When monoclinic titanium borate [No. 15] is calculated with r2SCAN+U, the volume of the unit cell (Z = 4) is 189.8 Å³ and the volume per atom is 9.490 Å³.

We ran DFT-PBEsol on trigonal BeCdSeTe [No. 156] and found that its volume of the unit cell (4 atoms) is 99.90 Å³.

We ran DFT-PBEsol on BC8 germanium and found that its volume of the unit cell is 335.4 Å³ and its number of atoms in the cell is 16.

We ran r2SCAN+D3(BJ) on triclinic HfTeSe2S2 [No. 2] and found that its volume of the unit cell (Z = 2) is 302.4 Å³ and its volume per atom is 25.20 Å³.

When orthorhombic Cs3PaS4 [No. 62] is calculated with r2SCAN+rVV10, the volume of the unit cell (32 atoms) is 1236 Å³ and the volume per atom is 38.62 Å³.

We ran HISS on rhombohedral CaLaPS [No. 160] and found that its volume of the unit cell (hexagonal axes, 12 atoms) is 310.4 Å³.

When triclinic Y2Sc4AsS5 [No. 1] is calculated with DFT-HSE06, the volume of the unit cell (12 atoms) is 229.9 Å³.

When NdZnPO [R-3m] is calculated with r2SCAN+rVV10, the volume of the unit cell (hexagonal axes) is 422.4 Å³, the number of atoms in the cell is 24 and the volume per atom is 17.60 Å³.